formula; symmetry; theory; average partial charge on vanadium by Bader partitioning [e]; average partial charge on oxygen by Bader partitioning [e]
VO2; P2_1/c, monoclinic; r²SCAN+U; 2.23; -1.11